Simulation summary

CaAgP (Pnma) by r2SCAN -> effective LO phonon energy ħω_LO 34 meV
Cu2SiSe3 (Cmc21) by r2SCAN -> effective LO phonon energy ħω_LO 36 meV